WC gives NbWO5 (Pmmm) a unit cell volume (14 atoms) of 189.3 Å³.
r2SCAN+rVV10 predicts that TeSe2 (No. 166) has a unit cell volume (hexagonal axes, 9 atoms) of 252.3 Å³ and a volume per atom of 28.03 Å³.
r2SCAN+rVV10 predicts that Cs2SiI6 (Fm-3m) has a unit cell volume of 1466 Å³ and a number of formula units Z of 4.
PET-MAD-S 1.6 (machine-learned potential) predicts that AlBN2 (No. 8) has a unit cell volume of 138.9 Å³ and a number of atoms in the cell of 16.
HSE06 hybrid DFT gives CuYTe2 (No. 160) a unit cell volume (hexagonal axes) of 418.6 Å³ and a number of atoms in the cell of 12.
r2SCAN meta-GGA predicts that Mg3Zn3GeO8 (No. 12) has a unit cell volume of 301.1 Å³ and a number of formula units Z of 2.
DFT (PBEsol) gives AlIn3N4 (No. 215) a unit cell volume of 112.5 Å³, a number of atoms in the cell of 8 and a volume per atom of 14.06 Å³.
DFT (PBEsol) gives AgIBr2 (No. 12) a unit cell volume of 239.3 Å³ and a number of atoms in the cell of 8.
DFT (PBEsol) predicts that ZrScAgHg5 (Amm2) has a unit cell volume of 322.1 Å³, a number of atoms in the cell of 16 and a volume per atom of 20.13 Å³.
r2SCAN meta-GGA gives Cm3Pd2Ga5Al4 (No. 38) a unit cell volume of 530.3 Å³ and a number of atoms in the cell of 28.
PET-OMAD-S+D3(BJ) (machine-learned potential) gives KMo3S3 (No. 176) a unit cell volume of 262.7 Å³ and a number of atoms in the cell of 14.
r2SCANh gives Ba16TiSn7O32 (No. 12) a unit cell volume (112 atoms) of 1811 Å³ and a volume per atom of 16.17 Å³.
DFT (PBEsol) predicts that Ta2WMo (No. 123) has a unit cell volume (4 atoms) of 65.60 Å³ and a volume per atom of 16.40 Å³.
DFT (PBE) gives byströmite (MgSb2O6) a unit cell volume (Z = 2) of 209.6 Å³.
r2SCAN meta-GGA predicts that TiTaCr2C4 (No. 166) (remark: doubtful: a missing or small moment may come from starting with too little spin, or none) has a unit cell volume (hexagonal axes, 24 atoms) of 228.4 Å³ and a volume per atom of 9.517 Å³.
DFT-LDA gives SnZnO2 (P4mm) a unit cell volume (4 atoms) of 63.14 Å³ and a volume per atom of 15.78 Å³.
DFT (PBEsol) gives RuIr2NiSi8 (No. 47) a unit cell volume (12 atoms) of 174.5 Å³ and a volume per atom of 14.54 Å³.
DFT (PBE) gives Al6PAs5 (No. 156) a unit cell volume (Z = 1) of 276.9 Å³.
vdW-DF-cx gives Ca2LuTaO6 (No. 123) a unit cell volume (Z = 1) of 137.3 Å³.
DFT-LDA gives LaAuAl3 (No. 107) a unit cell volume of 199.4 Å³, a number of formula units Z of 2 and a volume per atom of 19.94 Å³.
DFT (PBE) gives Ni3Ru (No. 166) a unit cell volume (hexagonal axes) of 141.7 Å³, a number of formula units Z of 3 and a volume per atom of 11.80 Å³.
PET-OMAD-S (machine-learned potential) predicts that LaPdHg (No. 189) has a unit cell volume of 206.4 Å³ and a number of atoms in the cell of 9.
r2SCAN meta-GGA predicts that Sr7Ag2Al6F34 (No. 12) has a unit cell volume of 1259 Å³ and a number of atoms in the cell of 98.
r2SCAN meta-GGA gives CdHg2ZnS4 (C2) a unit cell volume of 385.9 Å³ and a number of formula units Z of 2.
r2SCAN meta-GGA predicts that Sc3SiTe2 (No. 12) has a unit cell volume of 574.3 Å³ and a number of formula units Z of 4.
DFT-LDA gives NbN (No. 225) a unit cell volume (8 atoms) of 81.72 Å³.
r2SCAN meta-GGA predicts that Mn3Co8Si5 (No. 221) has a unit cell volume (16 atoms) of 173.0 Å³ and a volume per atom of 10.81 Å³.
r2SCAN meta-GGA predicts that MnFePt2Ni7 (No. 8) has a unit cell volume (Z = 2) of 263.0 Å³.
DFT (PBEsol) gives cotunnite-type ThS2 a unit cell volume (Z = 4) of 259.9 Å³.
r2SCAN meta-GGA predicts that In2Al3PAs4 (No. 119) has a unit cell volume of 488.4 Å³ and a number of formula units Z of 2.
r2SCAN meta-GGA gives GaP a unit cell volume of 164.5 Å³ and a number of atoms in the cell of 8.
r2SCAN meta-GGA gives inverse spinel Mg2SnO4 (No. 74) a unit cell volume (Z = 4) of 323.1 Å³ and a volume per atom of 11.54 Å³.